Simulation summary

According to r2SCAN meta-GGA, In2Ba3 (space group C2/c) has a shear modulus μ of 9.4 GPa, a modulus of elasticity of 24.5 GPa, a Poisson ratio (ν) of 0.31, a crystallographic density Dx of 5.06 g/cc, an incompressibility K of 21.2 GPa and a Ranganathan–Ostoja-Starzewski anisotropy index of 1.8.
According to PET-OMat-S (machine-learned potential), InMnY (space group C2/m) (remark: without LO-TO splitting) has a highest-frequency Γ mode without LO–TO splitting of 318 cm-1.